DFT results

Sc2AlN3 (space group Immm)
functional: DFT-PBE
volume of the conventional unit cell: 126.8 Å³
number of formula units Z: 2

AgPdAl2 (space group Fm-3m)
functional: DFT-PBE
volume of the conventional unit cell (16 atoms): 246.3 Å³
volume per atom: 15.40 Å³

tetragonal lithium indate
functional: DFT (r2SCAN)
volume of the conventional unit cell: 174.4 Å³
number of atoms in the cell: 16

Hg2SnGeP4 (space group I-4)
functional: DFT (LDA)
volume of the conventional unit cell (16 atoms): 365.8 Å³